Q: What does DFT-PBE give for Ba13Pd2Bi2 (Immm)?
A: The ρ is 4.87 g/cm3, the signed distance to the hull of all other phases (positive above) is 88 meV per atom, the cohesive energy is 2.53 eV/atom and the DOS at E_F is 0.93 per eV per atom.

Q: What does DFT-r2SCAN give for HfTiMn2Al2 (Imm2)?
A: The ρ is 6.75 g/cm3, the cohesive energy is 4.47 eV/atom and the DOS at E_F is 0.635 per eV per atom.

Q: What does DFT-r2SCAN give for KCr3O8 (C2/m)?
A: The ρ is 3.03 g/cm3, the signed distance to the hull of all other phases (positive above) is -37 meV per atom and the cohesive energy is 4.90 eV/atom.

Q: What does DFT-r2SCAN give for TlBa2TaO6 (C2/m)?
A: The ρ is 8.40 g/cm3 and the cohesive energy is 5.79 eV/atom.

Q: What does DFT-r2SCAN give for AgBiSCl2 (Cmcm)?
A: The ρ is 5.73 g/cm3, the signed distance to the hull of all other phases (positive above) is -21 meV per atom and the cohesive energy is 2.90 eV/atom.

Q: What does DFT-r2SCAN give for RhSi2P2 (P21/c)?
A: The ρ is 4.59 g/cm3, the signed distance to the hull of all other phases (positive above) is 162 meV per atom, the cohesive energy is 4.68 eV/atom and the DOS at E_F is 0.15 per eV per atom.

Q: What does DFT-PBE give for La3IO8 (R-3m)?
A: The ρ is 6.06 g/cm3, the signed distance to the hull of all other phases (positive above) is -48 meV per atom and the cohesive energy is 5.57 eV/atom.

Task: estimate the DFT-r2SCAN result for MnFe2SiN4 (Pmn2_1).
Answer: ρ 4.74 g/cm3 and cohesive energy 5.10 eV/atom

Q: What does DFT-r2SCAN give for LuRu2Sb (Fm-3m)?
A: The ρ is 12.26 g/cm3, the signed distance to the hull of all other phases (positive above) is 68 meV per atom, the cohesive energy is 5.40 eV/atom and the DOS at E_F is 0.05 per eV per atom.

Task: estimate the DFT-r2SCAN result for NaSr3TaO6 (R-3c).
Answer: ρ 5.83 g/cm3, signed distance to the hull of all other phases (positive above) -42 meV per atom and cohesive energy 5.91 eV/atom

Task: estimate the r2SCAN+rVV10 result for LaICl3 (P2_1/m).
Answer: ρ 4.06 g/cm3 and cohesive energy 4.16 eV/atom

Task: estimate the r2SCAN+rVV10 result for CaBe4SiAs2 (R-3m).
Answer: ρ 3.40 g/cm3 and cohesive energy 3.97 eV/atom